At the PBE level, wurtzite ZnO (P63mc) (+1.5% biaxial strain in the (0001) plane) shows a directionally averaged hole effective mass (harmonic mean) of 0.395 m0, a strain energy per atom of 3.545 meV atom⁻¹ and a mean in-plane stress σ<sub>∥</sub> (positive = tensile) of 2.994 GPa. Experiment gives unstrained ZnO (wurtzite, P63mc) a hole mass of 0.59 m_e (single value).
At the TPSS level, Mg<sub>2</sub>GeSiO<sub>6</sub> (Cc) (+1.2% strain applied along the [010] axis) shows a directionally averaged hole effective mass (harmonic mean) of 3.876 m0.
At the revPBE level, w-BN shows a directionally averaged hole effective mass (harmonic mean) of 0.699 m0.
According to PBEsol, Cd<sub>2</sub>WGeO<sub>6</sub> (R3) has a directionally averaged hole effective mass (harmonic mean) of 1.421 m0.
At the GLLB-SC level, GaP shows a directionally averaged hole effective mass (harmonic mean) of 0.240 m0. When GaP (F-43m) is measured, the hole mass is 0.67 m_e (sphalerite).
According to PBEsol, MgCdHgS<sub>3</sub> (P3m1) has a directionally averaged hole effective mass (harmonic mean) of 0.254 m0, an arithmetic mean of the Voigt and Reuss shear moduli of 16.94 GPa, an E<sub>VRH</sub> of 46.42 GPa, a single-crystal elastic constant C11 of 89.37 GPa and a single-crystal elastic constant C12 of 49.27 GPa.
At the PBEsol level, cubic perovskite CsCaBr<sub>3</sub> (remark: doubtful) shows a directionally averaged hole effective mass (harmonic mean) of 1.276 m0.
At the r2SCAN level, Tl<sub>3</sub>GeF<sub>7</sub> (P4/mbm) (-0.8% (001) biaxial strain) shows a directionally averaged hole effective mass (harmonic mean) of 1.141 m0, a strain energy per atom of 0.574 meV atom⁻¹ and a mean in-plane stress σ<sub>∥</sub> (positive = tensile) of -0.352 GPa.
At the rev-vdW-DF2 level, InB<sub>7</sub>N<sub>8</sub> (Cmm2) (P = 4 GPa) (remark: doubtful) shows a directionally averaged hole effective mass (harmonic mean) of 0.705 m0.
At the PBEsol level, NaLi<sub>3</sub>Br<sub>4</sub> (Pm-3m) (remark: doubtful) shows a directionally averaged hole effective mass (harmonic mean) of 0.866 m0.
According to PBEsol, AlB<sub>2</sub>N<sub>3</sub> (Cmc2<sub>1</sub>) has a directionally averaged hole effective mass (harmonic mean) of 0.686 m0, an arithmetic mean of the Voigt and Reuss shear moduli of 217.8 GPa, an E<sub>VRH</sub> of 528.6 GPa, a largest normal-mode wavenumber at the simulation cell's Brillouin-zone center of 996.1 cm⁻¹, a mixing energy relative to AlN and BN in the P63mc structure of 150.2 meV atom⁻¹ and an isotropic Poisson ratio (VRH) of 0.213.
At the WC level, ZrHf<sub>3</sub>O<sub>8</sub> (C222) (remark: doubtful) shows a directionally averaged hole effective mass (harmonic mean) of 1.851 m0.
According to PBE+D3(BJ), KCl has a directionally averaged hole effective mass (harmonic mean) of 1.635 m0.
According to rev-vdW-DF2, CdSnS<sub>2</sub> (P-4m2) has a directionally averaged hole effective mass (harmonic mean) of 0.801 m0.
At the LDA level, half-Heusler VCoSn (remark: doubtful) shows a directionally averaged hole effective mass (harmonic mean) of 1.501 m0.
According to PBE+D3, rocksalt NaF (Fm-3m) (-3% strain applied along the [110] axis) has a directionally averaged hole effective mass (harmonic mean) of 2.349 m0, a strain energy per atom of 2.479 meV atom⁻¹ and a uniaxial stress (+ tensile, − compressive) of -2.108 GPa.